DFT results

Mn2FeGe3 [Cmmm] | PBEsol+DMFT | calculated energy band gap: 0.00 eV